cubic In4AsSb3 (P-43m) / PBE+D3(BJ) / cell volume V: 267.0 Å³ / number of atoms in the cell: 8 / volume per atom: 33.37 Å³
orthorhombic SbBPAs (Pmm2) / MS-PBEl / volume of the conventional unit cell (4 atoms): 89.77 Å³
monoclinic Sn2SiGeN4 (Cm) / GGA-PBEsol / unit cell volume: 210.4 Å³ / number of formula units Z: 2 / volume per atom: 13.15 Å³
BaCa3S4 (Cmmm) / CAM-B3LYP / unit cell volume (16 atoms): 414.7 Å³ / volume per atom: 25.92 Å³